First-principles data

With r2SCAN+DMFT at 600 K, we obtain for KTiO2 in R-3m, No. 166 (double counting: following, bands: r2scan, kelvin: 600) a magnetic-ion contribution to the states at the poorer edge of the DMFT gap (0 if there is no gap or a wide band sets it) of 0.00 % and an electronic heat capacity coefficient by DMFT of 19.6 mJ/(mol K²). Calculations on AgScS2 in P3m1, No. 156 with r2SCAN (remark: doubtful: the result may have an error that comes from the set-up or the analysis) yield a heat capacity at 300 K under constant pressure of 93.48 J/(mol K).